Simulation summary

| Formula | Symmetry | Case | Functional | Remark | Result |
|---|---|---|---|---|---|
| Ti₂NbMn₂ | Cmcm | - | r2SCAN meta-GGA | - | m(Nb) -0.14 μB |
| Rb₂PrCl₅ | Pnma | - | r²SCAN+rVV10 | - | valence-band separation E_v1 − E_v2 0.00 eV |
| Pt₅In | P2/m | - | r2SCAN meta-GGA | - | electronic DOS in a window of about ±0.4 eV centered on the Fermi energy 0.798 states/eV per atom |
| Ca₂Ir₃As₄ | Fmmm | - | r2SCAN meta-GGA | - | absorption cross section per particle volume (C_abs/V) for a small sphere immersed in water, 400 to 700 nm 9.5 μm²/μm³; absorption cross section per particle volume (C_abs/V) for a small sphere immersed in water, 700 to 1350 nm 3.9 μm²/μm³ |
| Ca3Al2N4 | C2/c | - | r²SCAN shifted to the HSE06 gap | - | direct absorption onset at α = 1 μm⁻¹ 4.08 eV; computed onset–gap separation (E_onset − E_gap) 0.33 eV; direct absorption onset at α = 10 μm⁻¹ 4.57 eV; direct absorption coefficient at 589 nm 0.00 per μm; ideal solar cell efficiency η (thickness L = 0.5 μm, direct absorption) 0.0 % |
| Rh₄Zn₂GaSi | P4/mmm | - | r2SCAN meta-GGA | - | absorptive part of the interband relative permittivity at 3 eV 12; absorptive part of the interband relative permittivity at 5 eV 4.4 |
| GeS | P2₁/m | substitutional chlorine impurity at the sulfur site (Cl_{S}) | r²SCAN+rVV10 with HSE06 band edges | The perfect crystal gains by a distortion that a defect or a carrier set off in another calculation, so it is probably unstable at 0 K, and these numbers are for the undistorted form | (+/0) donor level above the valence band 0.46 eV; (+/0) donor level below the conduction band 0.01 eV |
| BaPd₅Sn₃ | Cmcm | - | r2SCAN meta-GGA | - | barium electric field gradient (V_zz) 2.57 ×10²¹ V/m²; Ba quadrupolar asymmetry parameter η_Q 0.51; abs(C_Q) for Ba 14.7 MHz; highest pure quadrupole resonance frequency of barium 7.66 MHz |
| Na₂YAcS₄ | P2/m | - | r²SCAN+rVV10 shifted to the HSE06 gap | - | index of refraction for 589 nm light polarized perpendicular to the bc-plane 2.21; refractive index along the b axis at 589 nm 2.32; n (E ∥ c, λ = 589 nm) 2.34 |
| Ba₂ZnO₃ | C2/c | - | r²SCAN+rVV10 | - | G 38 GPa; Young's modulus (Y) 101 GPa |
| Cd₄MgBeS₂Se₄ | Cm | - | HSE06 hybrid DFT | - | mixing energy relative to Cd₂BeSSe₂ and Cd₂MgSSe₂ in the P3m1 structure -1.291 meV/atom |
| Cs₂Cu₂NpTe₄ | C2/m | - | r²SCAN+rVV10 | - | first-neighbor distance r(Cu–Te) 2.62 Å; first-neighbor distance r(Np–Te) 3.03 Å; first-neighbor distance r(Cs–Te) 3.73 Å |